DFT results

Ca3IrIn3Ge2 (P-62m, No. 189) by r²SCAN => per-atom electron population of the occupied Ir(5d) states 8.3, occupied Ir 5d band center relative to the Fermi level -1.88 eV, per-atom electron population of the occupied In(5s) states 1.2, occupied In 5s band center relative to the Fermi level -5.73 eV, per-atom electron population of the occupied In(5p) states 2.3, occupied In 5p band center relative to the Fermi level -2.98 eV
Hf2S3 (C2/m, No. 12) by r²SCAN (remark: doubtful: two programs disagree under PBEsol) => volume per atom 19.6 Å³ per atom
LaPd8 (I4/mmm, No. 139) by r²SCAN => enthalpy of formation -0.35 eV atom⁻¹
FeRh4CuIn2 (P4/mmm, No. 123) by r²SCAN (remark: metallic, and in good metals electrons carry most of the heat) => bulk/shear modulus ratio 2.61, longitudinal elastic wave velocity (vl) 5.17 km/s, transverse speed of sound 2.60 km/s, mean acoustic wave velocity 2.92 km/s, ΘD 354 K, κL,min 0.96 W m-1 K-1